Calculated properties

* Ca4WSb4O13 (P4/m, No. 83): r2SCAN+rVV10, with faces that a learned potential relaxed and DFT didn't E_f (5 nm NP, from slabs relaxed by MLIP, not DFT) -2.215 eV per atom
* HfCuGe (I4/mmm, No. 139): r2SCAN, with faces that a learned potential relaxed and DFT didn't E_f (5 nm NP, from slabs relaxed by MLIP, not DFT) -0.303 eV per atom